Within DFT-PBEsol, GaNi3 (No. 139) is found to have an average DOS within approximately ±0.2 eV of the Fermi level of 1.295 states/eV per atom, a Fermi-surface average of v_F of 1.855 10⁵ m/s, a shear modulus (VRH average) of 71.91 GPa, an isotropic Young's modulus in the Voigt–Reuss–Hill (VRH) scheme of 193.4 GPa, a second-order elastic constant C11 of 281.1 GPa and a second-order elastic constant C12 of 146.7 GPa. SnSi6 (No. 11) was studied in DFT (r2SCAN), where its net magnetic moment μ equals 0.00 Bohr magnetons per atom. SnAgLa2Se5 (No. 36) was studied in r2SCAN+rVV10, where its ρλ along the worst axis equals 53.4 ×10⁻¹⁶ Ω m². baddeleyite-structured HfO2(001) covered by Co(0001) was studied in r2SCAN+rVV10 (remark: this method failed a lab check: a work of adhesion's change between two substrates), where its interfacial work of separation equals 1.57 J/m2, its min(W_sep, 2γ_metal) equals 1.57 J/m2 and its Young's contact angle equals 113 °.